First-principles data

DFT (r2SCAN) gives tetragonal Pd$_6$AgGa in P4/mmm an interband ε2 (0.5 eV) of 79, an interband ε2 (0.75 eV) of 46, an interband ε2 (1 eV) of 32, an interband ε2 (1.25 eV) of 24, an interband ε2 (1.5 eV) of 21 and an interband ε2 (2 eV) of 17. DFT (r2SCAN) predicts that orthorhombic Ca$_2$Pd$_2$Sn in Immm has an interband ε2 (0.5 eV) of 32, an interband ε2 (0.75 eV) of 22, an interband ε2 (1 eV) of 33, an interband ε2 (1.25 eV) of 29, an interband ε2 (1.5 eV) of 19 and an interband ε2 (2 eV) of 9.1. DFT (r2SCAN) predicts that PdCu2AgAu in C2/m has an interband ε2 (3 eV) of 8.4 and an interband ε2 (5 eV) of 5.0. DFT (r2SCAN) gives monoclinic Pd$_2$RhTe$_4$ in C2/m an interband ε2 (0.5 eV) of 95, an interband ε2 (0.75 eV) of 64, an interband ε2 (1 eV) of 49, an interband ε2 (1.25 eV) of 33, an interband ε2 (1.5 eV) of 24 and an interband ε2 (2 eV) of 16. DFT (r2SCAN) predicts that TiTaMoRh in F-43m has an interband ε2 (3 eV) of 24 and an interband ε2 (5 eV) of 15. DFT (r2SCAN) gives hexagonal NbCu$_2$ in P6/mmm an interband ε2 (3 eV) of 12 and an interband ε2 (5 eV) of 7.9. DFT (r2SCAN) gives tetragonal Ca$_2$RhGa$_7$ in P-4m2 an interband ε2 (0.5 eV) of 60, an interband ε2 (0.75 eV) of 36, an interband ε2 (1 eV) of 24, an interband ε2 (1.25 eV) of 22, an interband ε2 (1.5 eV) of 17 and an interband ε2 (2 eV) of 32. DFT (r2SCAN) predicts that YbGa2 in P6/mmm has an interband ε2 (0.5 eV) of 91, an interband ε2 (0.75 eV) of 46, an interband ε2 (1 eV) of 21, an interband ε2 (1.25 eV) of 14, an interband ε2 (1.5 eV) of 10 and an interband ε2 (2 eV) of 15.